First-principles data

Formula; Method; Remark; Unrelaxed work of separation [J/m²]; Spacing [Å]; Work function of the contact [eV]; Change of vacuum level on adding the sheet [eV]
ML ZrNCl/Ti(0001) interface; r2SCAN+rVV10; the sheet didn't stay whole; 1.35; 2.32; 4.51; -0.140
monolayer ZrSe3 on ZrN(100); r2SCAN+rVV10; the sheet didn't stay whole; 2.500; 2.726; 2.192; 2.927
ML PtSe2/CuZn(110) interface; r2SCAN+rVV10; -; 0.873; 2.412; 4.795; 0.065
ML BiOCl/Cu(100) interface; r2SCAN+rVV10; -; 0.458; 2.516; 4.594; -0.284